Calculated properties

At the SevenNet-l3i5 (machine-learned potential) level, LaAlSe3 (P6_3/mmc) shows a cell volume V of 282.2 Å³ and a number of formula units Z of 2.